{"formula": "monoclinic SnV4Se8", "sg": "C2/m", "case": "Mössbauer hyperfine parameters of 119Sn", "xc": "r²SCAN", "Sn Mössbauer isomer shift with respect to CaSnO3 or SnO2 [mm/s]": 2.89, "ΔEQ(Sn) [mm/s]": 0.27, "Vzz(Sn) [×10²¹ V/m²]": -3.11, "η of the EFG at Sn": 0.58}
{"formula": "tetragonal LaYIr2P2O2", "sg": "P4mm", "xc": "r²SCAN", "mean atoms-in-molecules (AIM) charge on La [e]": 1.99, "mean atoms-in-molecules (AIM) charge on Y [e]": 2.14, "mean atoms-in-molecules (AIM) charge on Ir [e]": -0.42, "mean atoms-in-molecules (AIM) charge on P [e]": -0.26, "mean atoms-in-molecules (AIM) charge on O [e]": -1.38}
{"formula": "tetragonal CuGaS2 (110) on top of cubic Si (110)", "xc": "r²SCAN+rVV10 with HSE06 band edges", "remark": "not checked against measurements", "VBO (CuGaS2 − Si) [eV]": -0.70}
{"formula": "orthorhombic K2AuVSe4", "sg": "Fddd", "xc": "r²SCAN+rVV10", "mean atoms-in-molecules (AIM) charge on K [e]": 0.82, "mean atoms-in-molecules (AIM) charge on Au [e]": -0.09, "mean atoms-in-molecules (AIM) charge on V [e]": 1.41, "mean atoms-in-molecules (AIM) charge on Se [e]": -0.74}
{"formula": "hexagonal Pt3Tl2", "sg": "P63/mmc", "xc": "r²SCAN", "400–700 nm absorption cross section per volume of a sphere in water in the small-particle limit [μm²/μm³]": 13, "700–1350 nm absorption cross section per volume of a sphere in water in the small-particle limit [μm²/μm³]": 3.6}
{"formula": "Sr5Ge2", "sg": "C2/c", "xc": "r²SCAN", "mean atoms-in-molecules (AIM) charge on Sr [e]": 1.18, "mean atoms-in-molecules (AIM) charge on Ge [e]": -2.57}
{"formula": "trigonal Au2Ag7InSn2", "sg": "P3m1", "case": "point defect V_{Au}⁰ (next to 6 Ag and 6 Au), 48-atom cell", "xc": "PBEsol", "electronic density of states near the Fermi level (within about 0.4 eV) [states/eV per atom]": 0.302}
{"formula": "hexagonal Mo2Te3Se", "sg": "P-6m2", "xc": "r²SCAN+rVV10", "energy separation between the two highest valence bands [eV]": 0.04}
{"formula": "monoclinic Na3TbTm2Te6", "sg": "C2/m", "xc": "r²SCAN+rVV10", "hole effective mass along the b axis [m_e]": 0.36, "hole effective mass along the a axis [m_e]": 0.36, "effective mass of holes along c* [m_e]": 2.5}
{"formula": "tetragonal Ca2TiO4", "sg": "I4/mmm", "case": "conduction electrons", "xc": "r²SCAN+SOC", "S (900 K, doping 1e+18 cm⁻³) [μV/K]": -641, "S (900 K, doping 1e+19 cm⁻³) [μV/K]": -443, "S (900 K, doping 1e+20 cm⁻³) [μV/K]": -245, "S (900 K, doping 1e+21 cm⁻³) [μV/K]": -65}
{"formula": "rhombohedral NaNbN2", "sg": "R-3m", "xc": "r²SCAN", "me* [m_e]": 0.69}
{"formula": "ScNi15Ge4", "sg": "P4/mmm", "xc": "r²SCAN", "n(Ge 4p) per atom summed over filled states": 3.0, "barycentre of the filled part of the Ge 4p band referenced to the Fermi energy [eV]": -4.97}
{"formula": "orthorhombic SnGeO4", "sg": "Cmmm", "case": "temperature: 300", "xc": "r²SCAN", "c-axis phonon thermal conductivity κph at T = 300 K (Boltzmann transport equation, r²SCAN meta-GGA) [W/m·K]": 37.63}
{"formula": "triclinic MgMnV(PO4)2F2", "sg": "P-1", "xc": "r²SCAN+U", "rms vibrational amplitude of O in the a direction at 298 K [angstrom]": 0.093, "root mean square displacement (RMSD) of O along the crystallographic b axis at 298 K [angstrom]": 0.086, "r.m.s. amplitude of thermal vibration of O along the c-axis at T = 298 K [angstrom]": 0.101, "rms vibrational amplitude of F in the a direction at 298 K [angstrom]": 0.109, "root mean square displacement (RMSD) of F along the crystallographic b axis at 298 K [angstrom]": 0.093, "r.m.s. amplitude of thermal vibration of F along the c-axis at T = 298 K [angstrom]": 0.091}
{"formula": "tetragonal La3Y2Mg", "sg": "P4/mmm", "xc": "r²SCAN", "partial DOS of La 5d states at EF per eV and La atom": 0.91, "partial DOS of La 4f states at EF per eV and La atom": 0.090, "partial DOS of Y 4d states at EF per eV and Y atom": 0.65}
{"formula": "orthorhombic KNaAu2Se2", "sg": "Amm2", "xc": "r²SCAN", "formation energy [eV atom⁻¹]": -0.77}
{"formula": "Si70B13C17 glass (mass density 2.531 g cm⁻³)", "xc": "r²SCAN+rVV10", "remark": "a learned potential made the glass", "cv (harmonic, 100 K) [J/g·K]": 0.262, "cv (harmonic, 150 K) [J/g·K]": 0.439, "cv (harmonic, 200 K) [J/g·K]": 0.580, "cv (harmonic, 250 K) [J/g·K]": 0.688, "cv (harmonic, 300 K) [J/g·K]": 0.769, "cv (harmonic, 400 K) [J/g·K]": 0.875}
{"formula": "triclinic In3N2P", "sg": "P1", "case": "point defect Ge_{N} (site 3 of 4), 1 in 8", "xc": "MS0", "calculated energy gap between occupied and unoccupied states [eV]": 0.000}
{"formula": "Ag2SiS3", "sg": "Cmc21", "xc": "r²SCAN+D3(BJ)-ATM", "frequency of the lowest Γ-point optical mode (negative values denote imaginary frequencies) [cm^-1]": 22.49, "mean clamped-ion dielectric constant": 6.239, "directionally averaged long-wavelength refractive index": 2.498}
{"formula": "Hf3Mg2", "sg": "R-3m", "xc": "LDA", "remark": "doubtful: it includes the strain energy of another functional's geometry", "formation energy [eV atom⁻¹]": 0.23}
{"formula": "TlBa2NbO6", "sg": "R-3m", "case": "(11-23) surface", "xc": "r²SCAN", "remark": "perhaps lowered by a distortion", "surface energy γ [J/m²]": 0.84}
{"formula": "orthorhombic Rb4CuAgP2", "sg": "Amm2", "case": "2 + 2 superlattice", "xc": "r²SCAN", "hole eff. mass (directional harmonic avg.) [m_e]": 2.302}
{"formula": "La4Cu3MoO12", "sg": "P21/m", "xc": "r²SCAN+U", "shear modulus [GPa]": 45, "Young's modulus (Y) [GPa]": 120}
{"formula": "tetragonal Ce2IrIn8", "sg": "P4/mmm", "xc": "r²SCAN", "net magnetic moment μ [μ_B/atom]": 0.00}
{"formula": "Mg0.5Pd0.5F2", "sg": "P42/mnm", "case": "random alloy", "xc": "r²SCAN", "formation energy [eV atom⁻¹]": -2.59}
{"formula": "monoclinic BaEr4Si5O17", "sg": "P21/m", "xc": "r²SCAN", "me* (DOS) [m_e]": 0.47, "CB effective density of states at 300 K [cm^-3]": 8.1e+18, "energy separation between the two lowest conduction bands [eV]": 0.25, "mh [m_e]": 15, "hole DOS effective mass [m_e]": 13, "effective valence band density of states (300 K) [cm^-3]": 1.2e+21}
{"formula": "Ti9C6Bi2", "sg": "C2/m", "xc": "r²SCAN", "net magnetic moment μ [μ_B/atom]": 0.00}
{"formula": "tetragonal TiPd12Ag3", "sg": "P4/mmm", "xc": "r²SCAN", "Vzz(Ti) [×10²¹ V/m²]": -0.64, "η of the EFG at Ti": 0.00, "Ti quadrupolar coupling constant CQ (absolute value) [MHz]": 3.83, "highest nuclear quadrupole resonance frequency of titanium [MHz]": 0.820}
{"formula": "tetragonal CaCrCuAs2", "sg": "I-4m2", "xc": "r²SCAN", "relative change in magnetic moment per unit volumetric strain, (dM/M)/(dV/V)": 0.44, "hydrostatic bulk modulus [GPa]": 61.2}
{"formula": "cubic Fe13Si3", "sg": "Pm-3m", "xc": "PBEsol", "electron-phonon mass enhancement parameter λ of minority-spin carriers": 0.25, "transport EPC parameter in the minority spin channel": 0.28}
{"formula": "trigonal CsYHgF6", "sg": "P312", "case": "+2% uniaxial strain along [0001]", "xc": "r²SCAN", "mean atomic volume [Å^3/atom]": 22.7}
{"formula": "rhombohedral BaRhAl2", "sg": "R-3m", "xc": "PET-OMat-S (machine-learned potential)", "frequency of the lowest Γ-point optical mode (negative values denote imaginary frequencies) [cm^-1]": 64.38}